First-principles data

Fr2K3I2Br3 (C2/m) | PET-MAD-S 1.6 (machine-learned potential) | lowest zone-center optical phonon frequency (negative if imaginary) 22.02 cm-1
MgBeZn4S6 (P3m1) | PBEsol | lowest zone-center optical phonon frequency (negative if imaginary) 40.13 cm-1 | orientationally averaged electronic relative permittivity εr,∞ 5.618 | average lattice thermal conductivity at 300 K 13.52 W/(m·K) | κ_lat ⊥ c at 300 K 15.81 W/(m·K) | average lattice thermal conductivity of the isotopically pure crystal at 300 K 14.32 W/(m·K) | zero-frequency electronic refractive index (directional average) 2.370
Ga4Al4TeSe7 (P3m1), under uniaxial strain of -1% in the [11-20] direction | r²SCAN+D3(BJ) | lowest zone-center optical phonon frequency (negative if imaginary) 12.80 cm-1
RbK2ReO4 (I-4), -0.8% biaxial strain in the (001) plane | PBEsol | lowest zone-center optical phonon frequency (negative if imaginary) 71.00 cm-1
CdZn3Se4 (R3m), +1.2% biaxial strain in the (11-20) plane | PBEsol | lowest zone-center optical phonon frequency (negative if imaginary) 34.02 cm-1
lanthanum diselenide (LaSe2) (P2_1/c) | r2SCAN | lowest zone-center optical phonon frequency (negative if imaginary) 51.74 cm-1 | average lattice thermal conductivity at 300 K 2.240 W/(m·K) | average lattice thermal conductivity of the isotopically pure crystal at 300 K 2.271 W/(m·K)
RhPt3Zn4 (P4/mmm), +1.5% [100]/[001] shear strain | PBEsol | lowest zone-center optical phonon frequency (negative if imaginary) 69.23 cm-1
In3Ga2Al2Sb7 (R3m) | PBEsol | lowest zone-center optical phonon frequency (negative if imaginary) 22.22 cm-1 | average lattice thermal conductivity at 300 K 9.509 W/(m·K) | κ_lat ⊥ c at 300 K 10.88 W/(m·K) | c-axis κ_lat at 300 K 6.773 W/(m·K) | average lattice thermal conductivity of the isotopically pure crystal at 300 K 9.596 W/(m·K)
InGa2P3 (Cmc2_1), under biaxial strain of +2.4% in the (100) plane, other dimensions fixed | r2SCAN | lowest zone-center optical phonon frequency (negative if imaginary) 58.25 cm-1
CaRhNiSn2 (I-4m2) | HSE06 | lowest zone-center optical phonon frequency (negative if imaginary) 60.31 cm-1
V2TaSn (Cmcm), under biaxial strain of -1.5% in the (001) plane | PET-OMat-S (machine-learned potential) | lowest zone-center optical phonon frequency (negative if imaginary) 86.32 cm-1
VTiS3Se (P3m1) | rVV10 | lowest zone-center optical phonon frequency (negative if imaginary) 35.32 cm-1
Ca2PdNiZn (Imm2), under 20 GPa pressure | HSE06 | lowest zone-center optical phonon frequency (negative if imaginary) 114.7 cm-1
EuCoGe3 (I4mm) | SevenNet-l3i5 (machine-learned potential) | lowest zone-center optical phonon frequency (negative if imaginary) 78.72 cm-1
Na6OTe2 (Fm-3m) | r²SCAN+D3(BJ)-ATM | lowest zone-center optical phonon frequency (negative if imaginary) 39.34 cm-1 | orientationally averaged electronic relative permittivity εr,∞ 4.814 | zero-frequency electronic refractive index (directional average) 2.194 | ne − no 0.000
Ti3S4Te2 (P3m1) | r²SCAN+D3(BJ) | lowest zone-center optical phonon frequency (negative if imaginary) 23.42 cm-1
ilmenite LN | HSE06 | lowest zone-center optical phonon frequency (negative if imaginary) 170.6 cm-1
ordered Cd0.6Hg0.4Se (R3m), under biaxial strain of -0.5% in the (10-10) plane | PBEsol | lowest zone-center optical phonon frequency (negative if imaginary) 17.77 cm-1
BaPdInSi2 (I4mm) | PBEsol | lowest zone-center optical phonon frequency (negative if imaginary) 54.03 cm-1 | ρab (phonon-limited, 300 K) 27.54 μΩ-cm | c-axis ρe-ph at 300 K 23.64 μΩ-cm | e-ph coupling constant 0.401 | electron MFP at 300 K 8.626 nm
beta-copper mercury iodide | PBEsol | lowest zone-center optical phonon frequency (negative if imaginary) 38.51 cm-1
cubic Laves phase TaCr2, under uniaxial strain of -1% in the [111] direction | PBEsol | lowest zone-center optical phonon frequency (negative if imaginary) 153.6 cm-1
Cr2FeAl (Pmmm), under biaxial strain of -1.2% in the (001) plane | PET-OMat-S (machine-learned potential) | lowest zone-center optical phonon frequency (negative if imaginary) 136.1 cm-1
Na2Mg2AsSb (P4mm) | PBEsol | lowest zone-center optical phonon frequency (negative if imaginary) 78.39 cm-1
TiCrNiAl (F-43m), under uniaxial strain of -2.4% in the [001] direction | MACE-MPA-0 (machine-learned potential) | lowest zone-center optical phonon frequency (negative if imaginary) 191.0 cm-1
Zr3MnO (Pm-3m), under uniaxial strain of -2% in the [110] direction | CHGNet 0.3.0 (machine-learned potential) | lowest zone-center optical phonon frequency (negative if imaginary) 76.32 cm-1
alpha-quartz SiO2 (P3221) | PBEsol | lowest zone-center optical phonon frequency (negative if imaginary) 121.5 cm-1 | orientationally averaged electronic relative permittivity εr,∞ 2.481 | zero-frequency electronic refractive index (directional average) 1.575 | ne − no 0.010; vs measured: electronic permittivity 2.4 (α-quartz), refractive index 1.553 (quartz, at 589.3 nm, 293 K), size of the birefringence 0.009 (quartz, amethyst quartz)
ScAgSi (P-6m2) | PBEsol | lowest zone-center optical phonon frequency (negative if imaginary) 132.1 cm-1
MoGeO2 (R-3m) | r2SCAN | lowest zone-center optical phonon frequency (negative if imaginary) 81.41 cm-1
ordered AlAs0.2Sb0.8 (Imm2) | PBEsol | lowest zone-center optical phonon frequency (negative if imaginary) 53.75 cm-1
ordered Nb0.5Ta0.5Al (Cmmm) | SevenNet-0 (machine-learned potential) | lowest zone-center optical phonon frequency (negative if imaginary) 88.89 cm-1
Lu4S4TeSe (C2/m) | HSE06 | lowest zone-center optical phonon frequency (negative if imaginary) 17.02 cm-1
LaPdNiZn (R3m) | r2SCAN | lowest zone-center optical phonon frequency (negative if imaginary) 76.46 cm-1